Simulation summary

[r²SCAN] Gd₂ZnO₄ in C2/m: mean atomic volume = 14.7 Å³ per atom
[r²SCAN] LaCoRhAs₂ in P4/nmm: real part of the relative permittivity at 633 nm = 0.08, imaginary relative permittivity (2nk) at 633 nm = 16